First-principles data

Cs3Li2Tl3Br12 in P-4m2, #115 | r2SCAN+rVV10 | unit cell volume (20 atoms) 639.0 Å³
CaY3H6 in R-3m, #166 | r2SCANh | volume of the conventional unit cell (hexagonal axes, 30 atoms) 429.9 Å³